DFT results

selenium(IV) oxide [#92] was studied in r2SCAN+rVV10, where its unit cell volume (12 atoms) equals 167.2 Å³. KZr2Te6 [Immm] was studied in r2SCAN+rVV10, where its unit cell volume equals 561.2 Å³, its number of formula units Z equals 2 and its volume per atom equals 31.18 Å³.